Computed values

r²SCAN run on PbSSnTe [Cm, No. 8] finished: cell volume (16 atoms) = 484.4 Å³
PET-OMat-S (machine-learned potential) run on ordered CoGe₁.₅Sn₀.₂₅Si₀.₂₅ [Cm, No. 8] finished: cell volume (24 atoms) = 359.8 Å³
optB86b-vdW run on hexagonal molybdenum(IV) telluride finished: cell volume (Z = 2) = 152.0 Å³
r²SCAN run on Sr3Y2Sb4 [P21/m] finished: cell volume (Z = 8) = 2505 Å³
SevenNet-l3i5 (machine-learned potential) run on HfPt₃Sc₂ [Immm, No. 71] finished: cell volume (12 atoms) = 228.7 Å³
PET-OMAD-S (machine-learned potential) run on β-elemental tin [I4₁/amd, No. 141] finished: cell volume (4 atoms) = 107.1 Å³
r²SCAN run on antiperovskite AlCLa₃ finished: cell volume = 142.2 Å³, number of atoms in the cell = 5
r²SCAN run on Ga₂OY₆ [P2₁/c, No. 14] finished: cell volume = 448.7 Å³, number of formula units Z = 2
r²SCAN run on Gd₂Ir₂Mg₃RhY [Amm2, No. 38] finished: cell volume (Z = 2) = 371.5 Å³, volume per atom = 20.64 Å³
GFN1-xTB (tight binding) run on ordered InSb₀.₂₅As₀.₇₅ [P-43m, No. 215] finished: cell volume (8 atoms) = 237.8 Å³
PBEsol run on O₅SbTa [I4mm, No. 107] finished: cell volume (Z = 2) = 259.9 Å³, volume per atom = 18.56 Å³
SCAN run on In3PSb2 [Imm2] finished: cell volume (Z = 2) = 375.9 Å³, volume per atom = 31.33 Å³
AM05 run on CsCl-type LuPd finished: cell volume = 39.16 Å³, number of formula units Z = 1
PBEsol run on O₃ScTi [Pm-3m, No. 221] finished: cell volume = 54.84 Å³, number of atoms in the cell = 5, volume per atom = 10.97 Å³
r²SCAN run on Y2CH2 [I-4m2] finished: cell volume = 216.7 Å³, number of atoms in the cell = 10
PBEsol run on Ga₈N₅P₃ [P3m1, No. 156] finished: cell volume = 229.0 Å³, number of formula units Z = 1
PBEsol run on As₃In₆P₂Sb [P3m1, No. 156] finished: cell volume (12 atoms) = 271.9 Å³
PET-MAD-S 1.6 (machine-learned potential) run on CdO₅Se₂ [C2/c, No. 15] finished: cell volume (Z = 4) = 486.8 Å³
SCAN+rVV10 run on F₆LiRbZr [P312, No. 149] finished: cell volume (Z = 1) = 149.1 Å³, volume per atom = 16.57 Å³
PBEsol+D3 run on ordered Mg₀.₅Cd₀.₅Se [I-42d, No. 122] finished: cell volume = 427.8 Å³, number of atoms in the cell = 16, volume per atom = 26.74 Å³
PBEsol run on simple cubic arsenic finished: cell volume = 19.48 Å³, number of atoms in the cell = 1, volume per atom = 19.48 Å³
PBEsol run on AsGaInN [P3m1, No. 156] finished: cell volume = 75.44 Å³, number of formula units Z = 1
WC run on rock-salt titanium(III) nitride [Fm-3m, No. 225] finished: cell volume = 74.93 Å³, number of atoms in the cell = 8
r²SCAN run on Li₃NbO₃ [P2₁/c, No. 14] finished: cell volume (Z = 8) = 556.6 Å³